DFT results

Meep, on r2SCAN run on Ba-Cd-Bi compound Ba₁₁Cd₈Bi₁₄ (space group C2/m, #12), gap: HSE06 finished: reticle-induced offset in best focus between two pitches = 15.0 nm, dense-line contrast of the mask = 93.4 %